DFT results

| compound | symmetry | method | result |
|---|---|---|---|
| CdTiGa2 | P4/mmm | r2SCAN meta-GGA | volume of the unit cell 66.76 Å³; number of formula units Z 1 |
| MgV6S12 | P21/m | r2SCAN meta-GGA | volume of the unit cell 703.0 Å³; number of atoms in the cell 38 |
| Rb3NaH4Po4 | Imm2 | DFT (PBEsol) | volume of the unit cell 735.8 Å³; number of formula units Z 2; volume per atom 30.66 Å³ |
| CuF3 | R-3c | r2SCAN meta-GGA | volume of the unit cell (hexagonal axes, Z = 6) 265.4 Å³ |
| CoAlSb | F-43m | SevenNet-l3i5 (machine-learned potential) | volume of the unit cell (Z = 4) 205.4 Å³; volume per atom 17.11 Å³ |
| CaPdF6 | Fm-3m | WC | volume of the unit cell 564.2 Å³; number of atoms in the cell 32; volume per atom 17.63 Å³ |
| Sc2SeO5 | Aem2 | MACE-MPA-0+D3(BJ) (machine-learned potential) | volume of the unit cell 807.4 Å³; number of formula units Z 8; volume per atom 12.62 Å³ |
| Na4IrO4 | I4/m | MACE-MPA-0+D3(BJ) (machine-learned potential) | volume of the unit cell (18 atoms) 237.2 Å³ |
| baryte (BaSO4) | - | r2SCANh | volume of the unit cell 346.8 Å³; number of formula units Z 4; volume per atom 14.45 Å³ |
| CsHgFCl2 | P21/m | SevenNet-l3i5 (machine-learned potential) | volume of the unit cell 310.7 Å³; number of formula units Z 2 |
| CmAsS | P21/m | r2SCAN meta-GGA | volume of the unit cell (6 atoms) 131.1 Å³; volume per atom 21.85 Å³ |
| CoMnO2(BO3) | P21/c | r2SCAN+U | volume of the unit cell 269.4 Å³; number of formula units Z 4 |
| CaCu3O4 | Pm-3n | r2SCAN meta-GGA | volume of the unit cell 170.4 Å³; number of formula units Z 2 |
| PdAuAgSn2 | P3m1 | HSE06 hybrid DFT | volume of the unit cell (5 atoms) 103.3 Å³ |
| KCrSe2 | R-3m | PET-OMat-S (machine-learned potential) | volume of the unit cell (hexagonal axes) 287.6 Å³; number of atoms in the cell 12 |
| NiPd5Se | P4/mmm | r2SCAN meta-GGA | volume of the unit cell (7 atoms) 109.0 Å³ |
| zinc-blende InP | F-43m | PET-MAD-S 1.6 (machine-learned potential) | volume of the unit cell 205.7 Å³; number of formula units Z 4 |
| Nb5As2P3 | P-6m2 | N12 | volume of the unit cell 157.5 Å³; number of atoms in the cell 10; volume per atom 15.75 Å³ |
| MoSeTe | P-3m1 | PBE+D3(BJ) | volume of the unit cell (6 atoms) 131.3 Å³; volume per atom 21.88 Å³ |
| Zn2SiSe4 | I-4 | r2SCAN+rVV10 | volume of the unit cell 319.5 Å³; number of atoms in the cell 14; volume per atom 22.82 Å³ |
| Ni2Te | P63/mmc | SOGGA | volume of the unit cell 89.29 Å³; number of formula units Z 2 |
| ScOBr | I4/m | r2SCAN+rVV10 | volume of the unit cell (Z = 8) 465.4 Å³ |
| LiSb5S8 | P-1 | r2SCAN+rVV10 | volume of the unit cell (Z = 2) 678.2 Å³; volume per atom 24.22 Å³ |
| Pd2Ga3 | P-3m1 | r2SCAN meta-GGA | volume of the unit cell (Z = 1) 81.01 Å³ |
| Pb3HfZrTiO9 | P3m1 | MACE-MPA-0 (machine-learned potential) | volume of the unit cell (15 atoms) 213.9 Å³ |
| AgBi2PSe2 | I-4m2 | DFT (PBEsol) | volume of the unit cell (Z = 2) 375.2 Å³ |
| HfTiMoPd | P4mm | HSE06 hybrid DFT | volume of the unit cell (4 atoms) 67.65 Å³ |
| CaMgIn2 | Fm-3m | HSE06 hybrid DFT | volume of the unit cell (Z = 4) 408.8 Å³ |
| MnAlGe | Pnma | r2SCAN meta-GGA | volume of the unit cell 173.8 Å³; number of formula units Z 4 |
| In2AlAsSb2 | P1 | DFT (PBEsol) | volume of the unit cell 182.8 Å³; number of atoms in the cell 6 |
| Ag2S3 | Fdd2 | r2SCAN meta-GGA | volume of the unit cell 832.8 Å³; number of atoms in the cell 40; volume per atom 20.82 Å³ |
| MgZn12 | I4/mmm | r2SCAN meta-GGA | volume of the unit cell (Z = 2) 389.7 Å³; volume per atom 14.99 Å³ |